According to r²SCAN, GaRh2Y5 (I4/mcm, No. 140) has an energy above hull of 30 meV/atom, a cohesive energy of 4.96 eV/atom, a states at Fermi level of 0.83 per eV per atom, an unenhanced Sommerfeld coefficient of 15.60 mJ/(mol K²) and a density of 6.11 g/cm³.
At the r²SCAN level, IrMnTi2 (P4/mmm, No. 123) shows an energy above hull of 37 meV/atom, a cohesive energy of 5.58 eV/atom, a states at Fermi level of 0.20 per eV per atom, an unenhanced Sommerfeld coefficient of 1.88 mJ/(mol K²), a density of 10.2 g/cm³ and a formation energy with spin-orbit coupling of -0.646 eV/atom.
At the r2SCAN+rVV10 level, Ba6PS3Cl2 (C2/m) shows an energy above hull of 3 meV/atom, a cohesive energy of 4.68 eV/atom, a states at Fermi level of 0.23 per eV per atom, an unenhanced Sommerfeld coefficient of 6.6 mJ/(mol K²) and a density of 4.31 g/cm³.
According to r²SCAN, GaPdSc (P63/mmc, No. 194) has an energy above hull of 7 meV/atom, a cohesive energy of 4.54 eV/atom, a states at Fermi level of 0.40 per eV per atom, an unenhanced Sommerfeld coefficient of 2.82 mJ/(mol K²) and a density of 7.16 g/cm³.